BaCdO2 (P3121); optPBE-vdW (remark: doubtful); hole mass (harmonic mean over directions): 5.229 m_e
KLiMnCl6 (P312); HISS (remark: doubtful); hole mass (harmonic mean over directions): 1.437 m_e
PbGe2Si3N8 (Pm); r2SCAN (remark: doubtful); hole mass (harmonic mean over directions): 1.914 m_e
YTaN2O (P3221); HLE17 (remark: doubtful); hole mass (harmonic mean over directions): 1.425 m_e
icosahedral boron arsenide (B6As), +0.75% [0001]/[11-20] shear strain; MS2; hole mass (harmonic mean over directions): 0.578 m_e; energy relative to the unstrained cell: 0.304 meV/atom; shear stress: 1.408 GPa
HgZn4S2Te3 (Cm), (001) biaxial strain, ε = -2.25%; r2SCAN; hole mass (harmonic mean over directions): 0.222 m_e; energy relative to the unstrained cell: 7.481 meV/atom; mean in-plane stress, positive in tension: -2.047 GPa
AlGa3P2As2 (R3m); PBEsol; hole mass (harmonic mean over directions): 0.175 m_e
lanthanum yttrium oxide (Imma); PBEsol; hole mass (harmonic mean over directions): 1.031 m_e
AlGa4N3As2 (P1); r2SCAN (remark: doubtful); hole mass (harmonic mean over directions): 1.215 m_e
Na2Li4AcScP4 (C2/m); PBEsol; hole mass (harmonic mean over directions): 0.362 m_e; shear modulus (Hill average): 40.48 GPa; Young's modulus (Hill average): 95.38 GPa; highest zone-centre vibration of the computed cell: 472.3 cm⁻¹; energy of mixing from NaLi2AcP2 and NaLi2ScP2 in the P-3m1 structure: 52.93 meV/atom; Poisson's ratio (Hill average): 0.178
Li2TlCl3 (Immm); LDA; hole mass (harmonic mean over directions): 0.852 m_e
Mg5S3Te2 (Imm2); MS0; hole mass (harmonic mean over directions): 0.573 m_e